Computed values

r2SCAN predicts that ZrNiSi3 (Cmmm) has a volume of the unit cell (20 atoms) of 299.0 Å³ and a volume per atom of 14.95 Å³.
MS1 gives Ti2N2O (I4/mmm, tetragonal) a volume of the unit cell of 142.7 Å³ and a number of atoms in the cell of 10.
r2SCAN predicts that the zirconium osmium iridium antimonide Zr2OsIrSb2 (P-4m2, tetragonal) has a volume of the unit cell of 127.5 Å³ and a number of formula units Z of 1.
PBEsol predicts that Pt3Ni3Zr4Hf2Ge6 (P-4m2, tetragonal) has a volume of the unit cell (Z = 1) of 320.3 Å³.
PET-OMAD-S (machine-learned potential) gives the potassium lithium zinc telluride KLiZnTe2 (I-4m2, tetragonal) a volume of the unit cell (10 atoms) of 275.4 Å³.
LAK gives the gallium aluminum selenide GaAlSe2 (I4/mcm, tetragonal) a volume of the unit cell (16 atoms) of 414.3 Å³.
r²SCAN+rVV10 predicts that the lead oxide PbO (Pmn21, orthorhombic) has a volume of the unit cell of 74.87 Å³, a number of atoms in the cell of 4 and a volume per atom of 18.72 Å³.
optB88-vdW gives Ga2In3PAs4 (Imm2, orthorhombic) a volume of the unit cell of 529.2 Å³, a number of formula units Z of 2 and a volume per atom of 26.46 Å³.
PET-OMat-S+D3(BJ) (machine-learned potential) predicts that SnSSe (Pbcm, orthorhombic) has a volume of the unit cell of 362.2 Å³ and a number of atoms in the cell of 12.
PET-OMat-S+D3(BJ) (machine-learned potential) gives SrGaGeH (P3m1) a volume of the unit cell of 74.76 Å³ and a number of atoms in the cell of 4.
HSEsol gives the mercury cadmium zinc selenide Hg2Cd2ZnSe5 (I-4m2, tetragonal) a volume of the unit cell of 538.6 Å³ and a number of atoms in the cell of 20.
PET-OMat-S (machine-learned potential) predicts that Ba2Rh2Zn (R-3m) has a volume of the unit cell (hexagonal axes, 15 atoms) of 519.4 Å³.
r2SCAN gives NiPd5Ag2 intermetallic (P2/m, monoclinic) a volume of the unit cell of 120.7 Å³ and a number of atoms in the cell of 8.
PBEsol predicts that Ga4BP5 (R3m) has a volume of the unit cell (hexagonal axes, 30 atoms) of 551.0 Å³.
PBEsol predicts that orthorhombic SiSe2 has a volume of the unit cell of 343.2 Å³ and a number of atoms in the cell of 12.
PBEsol predicts that In5Zn intermetallic (C2/m, monoclinic) has a volume of the unit cell (12 atoms) of 286.0 Å³.
BEEF-vdW predicts that the yttrium scandium bismuth sulfide Y2Sc2BiS3 (Cmmm, orthorhombic) has a volume of the unit cell of 355.4 Å³ and a number of atoms in the cell of 16.
r2SCAN gives FeRuP8 (P-1) a volume of the unit cell of 154.5 Å³ and a number of atoms in the cell of 10.
r²SCAN+rVV10 predicts that the lithium bismuth antimonide LiBiSb2 (Cmmm, orthorhombic) has a volume of the unit cell (Z = 2) of 211.0 Å³.
PET-OMat-S (machine-learned potential) predicts that the rubidium yttrium sulfide RbYS2 (P63/mmc, hexagonal) has a volume of the unit cell (Z = 2) of 221.1 Å³.
PBE gives ZrSi2C2Sn (Imm2, orthorhombic) a volume of the unit cell (12 atoms) of 190.6 Å³.
HSE06 gives wadsleyite (Mg2SiO4) a volume of the unit cell of 538.0 Å³, a number of formula units Z of 8 and a volume per atom of 9.607 Å³.
rigid-ion Morse (force field) gives Ge3SiO8 (Pmmm) a volume of the unit cell of 109.7 Å³, a number of atoms in the cell of 12 and a volume per atom of 9.142 Å³.
PBE+D3(BJ) gives Mo3TiSe4Te4 (P3m1, trigonal) a volume of the unit cell of 264.5 Å³ and a number of formula units Z of 1.
PET-OMAD-S (machine-learned potential) predicts that the magnesium platinum oxide MgPt3O6 (Cmmm, orthorhombic) has a volume of the unit cell (Z = 2) of 222.1 Å³.
HSEsol predicts that Zr2Mn2CSi2 (I4/mmm, tetragonal) (remark: doubtful) has a volume of the unit cell of 209.9 Å³ and a number of formula units Z of 2.
r2SCAN predicts that Sr12CaAu7 intermetallic (R-3, rhombohedral) has a volume of the unit cell (hexagonal axes, 60 atoms) of 2413 Å³.
PET-OMat-S (machine-learned potential) gives the potassium mercury phosphide K4HgP2 (R-3m, rhombohedral) a volume of the unit cell (hexagonal axes, 21 atoms) of 768.0 Å³.
PET-OMat-S (machine-learned potential) predicts that Mg3Pb3Se5Te (P3m1) has a volume of the unit cell of 406.0 Å³ and a number of formula units Z of 1.
PBE predicts that the gold gallium telluride AuGaTe2 (P4/nmm, tetragonal) has a volume of the unit cell (8 atoms) of 199.5 Å³ and a volume per atom of 24.94 Å³.
SevenNet-l3i5 (machine-learned potential) predicts that Mg2Ba2Sb2O (I4/mmm, tetragonal) has a volume of the unit cell of 393.6 Å³ and a number of formula units Z of 2.
r2SCAN predicts that the iron nickel boride FeNi3B5 (Cmcm, orthorhombic) has a volume of the unit cell of 281.9 Å³ and a number of formula units Z of 4.